Calculated properties

Task: estimate the r2SCAN+rVV10 result for cubic Ir (110)/orthorhombic Sn<sub>2</sub>S<sub>3</sub> (101).
Answer: shortest distance across 2.22 Å and interface dipole 0.673 eV

Q: What does r2SCAN+rVV10 give for cubic ErSb (100)/hexagonal MoS<sub>2</sub> (0001)?
A: The shortest distance across is 3.16 Å and the interface dipole is -0.43 eV.

Q: What does r2SCAN+rVV10 give for tetragonal ZrS (001)/hexagonal GaS (0001)?
A: The shortest distance across is 3.32 Å and the interface dipole is -0.588 eV.

Task: estimate the r2SCAN+rVV10 result for hexagonal C (0001)/rhombohedral IrF<sub>3</sub> (0001).
Answer: shortest distance across 2.36 Å and interface dipole -2.51 eV